Computed values

r2SCAN+U shifted to the HSE06 gap predicts that Bi3MnO6 [Cmc21] has a theoretical blueshift of the absorption onset from the bandgap of 0.30 eV, a direct-transition absorption onset at α = 10 × 10⁴ cm⁻¹ of 2.48 eV, an α at 589 nm (direct transitions only) of 0.34 per μm and a theoretical maximum power conversion efficiency of a 0.5 μm thick solar cell from direct absorption of 16.5 %.
DFT (r2SCAN) gives BiInTaO₆ [P4₂nm] an optical absorption per unit volume of a small spherical particle in water between 400 and 700 nm of 11 μm²/μm³ and an optical absorption per unit volume of a small spherical particle in water between 700 and 1350 nm of 11 μm²/μm³.
DFT (r2SCAN) gives BaRh₂In₉ [P6/mmm] an ε_2 at 0.5 eV excluding the intraband (Drude) term of 17, an ε_2 at 0.75 eV excluding the intraband (Drude) term of 27, an ε_2 at 1 eV excluding the intraband (Drude) term of 38, an ε_2 at 1.25 eV excluding the intraband (Drude) term of 58, an ε_2 at 1.5 eV excluding the intraband (Drude) term of 58 and an ε_2 at 2 eV excluding the intraband (Drude) term of 29.
r2SCAN with HSE06 band edges predicts that a substitutional F impurity at the O site (F_O) in Y₂Mo₃O₁₂ [Pba2] (crystallographic site 4c, frac. coords. [0.18, 0.37, 0.64]) has a zero-phonon transition energy for hole capture by the q = 0 defect of 4.16 eV, a relaxation energy E_rel (hole capture, initial charge 0) of 1.13 eV, an average vibrational quantum for hole capture by a center of charge 0 of 85 meV, a lower bound on the Huang–Rhys factor S for hole capture in charge state 0 of 13.3, a classical barrier for nonradiative hole capture in charge state 0 of 2.04 eV and a PL peak position for radiative hole capture by the 0 charge state of 3.03 eV.
r2SCAN+rVV10 predicts that Ru(0001) on Ta2O5(100) (B-type pentoxide structure) (remark: this method failed a lab check: a work of adhesion's change between two substrates) has a work of separation of 1.38 J m-2, a W_ad (capped at 2γ_metal) of 1.38 J m-2 and an angle of contact of 125 °.
DFT (r2SCAN) gives Mg₈In₂Ga [Immm] a plasma frequency ω_p of 5.09 eV, an rms electron group velocity at E_F of 8.59 ×10⁵ m/s, a resistivity–mean free path product (ρλ) of 17.1 ×10⁻¹⁶ Ω m², a lowest plasma frequency ω_p of 5.00 eV, a plasma frequency along the direction where it is highest of 5.23 eV and a figure of merit ρλ along the optimal transport axis of 16.7 ×10⁻¹⁶ Ω m².
r2SCAN + spin-orbit coupling predicts that electrons in ZnInAlTeSe3 [P1] has a 300 K Seebeck coefficient when doped to 1e+18 carriers per cubic centimeter of -283 μV K⁻¹, a 300 K Seebeck coefficient when doped to 1e+19 carriers per cubic centimeter of -114 μV K⁻¹ and a 300 K Seebeck coefficient when doped to 1e+20 carriers per cubic centimeter of -52 μV K⁻¹.
r2SCAN+U predicts that HgIn₂NpI₆ [R3] has a Np 5f electron count per atom (filled states) of 3.9, an occupied Np 5f band center relative to the valence band maximum of -2.21 eV, an I 5p electron count per atom (filled states) of 5.2 and an occupied I 5p band center relative to the valence band maximum of -2.15 eV.